Calculated properties

Ac2Rh in R-3m by r2SCAN+rVV10 → magnetic moment per formula unit 0.31 μB
tetragonal Co1 Hf1 Ni1 Si2 in P42/mmc, No. 131 by r2SCAN (remark: another spin order may be lower) → magnetic moment per formula unit 1.12 μB
NaOH in Imm2 by r2SCAN+D3 → magnetic moment per formula unit 0.00 μB
Mn4STe3 in R3m by BLYP (remark: not the ground state) → magnetic moment per formula unit 19.51 μB
tetragonal Cl1 La1 O2 Pb1 in P4/nmm, No. 129 by r2SCANh → magnetic moment per formula unit 0.00 μB
MgMn6Si6 in P6/mmm by r2SCAN → magnetic moment per formula unit 0.00 μB
rock salt niobium carbide by r2SCAN → magnetic moment per formula unit 0.00 μB
rhombohedral Ge2 Hf1 V1 in R-3m, No. 166 by PBEsol → magnetic moment per formula unit 0.47 μB
orthorhombic In8 N1 O32 V7 in Cmm2, No. 35 by r2SCAN → magnetic moment per formula unit 0.00 μB
triclinic As12 Be8 P4 Si7 W1 in P1, No. 1 by r2SCAN (remark: the magnetic order is undecided) → magnetic moment per formula unit 2.00 μB
monoclinic Co1 La2 Ni1 Ru2 in C2/m, No. 12 by PBEsol (remark: another spin order may be lower) → magnetic moment per formula unit 1.00 μB
VCr2B2C in Cmmm by r2SCAN (remark: the magnetic order is undecided) → magnetic moment per formula unit 0.00 μB